Calculated properties

LuFeB$_2$ (No. 62)
functional: a learned potential, quasi-harmonic to first order, on a structure that the potential relaxed and DFT didn't
MLIP-predicted CLTE at T = 300 K, averaged over the three axes: 7.8 ppm/K
average coefficient of linear thermal expansion between 300 and 1000 K from a machine-learned interatomic potential: 9.1 ppm/K
average Grüneisen parameter at 300 K from a machine-learning potential: 1.32
thermal pressure coefficient at 300 K from a machine-learning potential: 3.73 MPa/K
linear thermal expansion coefficient along the a axis at 300 K from a machine-learning potential: 9.6 ppm/K
linear thermal expansion coefficient along the b axis at 300 K from a machine-learned potential: 6.9 ppm/K

Ca$_2$MgNi$_3$N$_3$ (No. 189)
functional: a learned potential, quasi-harmonic to first order, on a structure that the potential relaxed and DFT didn't
MLIP-predicted CLTE at T = 300 K, averaged over the three axes: 5.9 ppm/K
average coefficient of linear thermal expansion between 300 and 1000 K from a machine-learned interatomic potential: 7.4 ppm/K
average Grüneisen parameter at 300 K from a machine-learning potential: 0.69
thermal pressure coefficient at 300 K from a machine-learning potential: 1.39 MPa/K
linear thermal expansion coefficient along the a axis at 300 K from a machine-learning potential: 8.3 ppm/K
linear thermal expansion coefficient along the b axis at 300 K from a machine-learned potential: 8.3 ppm/K